Computed values

Calculations on orthorhombic GaPtSm [Pnma] with DFT-r2SCAN yield an interband ε2 at 0.5 eV of 77, an interband ε2 at 0.75 eV of 62, an interband ε2 at 1 eV of 45, an interband ε2 at 1.25 eV of 30, an interband ε2 at 1.5 eV of 17 and an interband ε2 at 2 eV of 12. Calculations on rhombohedral Ga4Ir2Mn [R-3m] with DFT-r2SCAN yield an interband ε2 at 3 eV of 11 and an interband ε2 at 5 eV of 8.3. With DFT-PBEsol, we obtain for tetragonal BiO2Y2 [I4/mmm] a lowest zone-center optical phonon frequency (negative if imaginary) of 62.15 cm^-1. With DFT-r2SCAN, we obtain for monoclinic PdRhSr4 [C2/c] an elastic constant C11 of 55.0 GPa, an elastic constant C12 of 13.2 GPa, an elastic constant C13 of 17.0 GPa, an elastic constant C22 of 48.0 GPa, an elastic constant C23 of 17.1 GPa and an elastic constant C33 of 56.1 GPa. Calculations on a (0 1 0)-oriented surface of monoclinic BiLa3O3 [C2/m] (terminated by BiLa3O3 over BiLa3O3, from the bulk band edges) with DFT-r2SCAN yield a surface electron affinity (EA) of 1.7 eV. With r²SCAN+rVV10, we obtain for a Hf2Si(211) [I4/mcm]/CaIn2P2(0001) [P63/mmc] junction a shortest interatomic distance across the interface of 2.58 Å and an interfacial dipole shift of -0.19 eV. Calculations on SrCa6O(PO4)4 [R-3m] with DFT-r2SCAN yield an energy above the convex hull of 0.0 meV atom⁻¹, an E_coh of 5.87 eV/atom and a ρ of 3.36 g/cc. With DFT-r2SCAN, we obtain for a (2 1 0)-oriented surface of tetragonal Nb4Si3W [I4/mcm] an E_vac − EF of 4.3 eV. Calculations on a complex of a H interstitial defect and a S vacancy defect (H_i–v_S) in zinc-blende SZn [F-43m] with DFT-HSE06 yield a binding energy for Fermi level at the valence band maximum (positive = bound) of -0.69 eV, a binding energy for Fermi level in the middle of the gap (positive = bound) of 2.06 eV, a binding energy for Fermi level at the conduction band minimum (positive = bound) of 0.89 eV and a binding energy for neutral defects (positive = bound) of 1.89 eV. With DFT-HSE06, we obtain for tetragonal GaInTe [I41md] a theoretical band gap of 0.0 eV. With PET-OMAD-S (machine-learned potential), we obtain for rhombohedral Al2B4Hf3 [R32] (uniaxial strain ∥ [1-100]: +0.8%) a lowest zone-center optical phonon frequency (negative if imaginary) of 108.9 cm^-1. With DFT-r2SCAN, we obtain for NiAs-type AlP a Tc with μ* = 0.10 of 0.00 K and a Tc with μ* = 0.16 of 0.00 K.